Simulation summary

compound & symmetry & functional & calculated VBM–CBM gap [eV] \\
\hline
Cr2AsP & Pmmn & DFT (r2SCAN) & 0.00 \\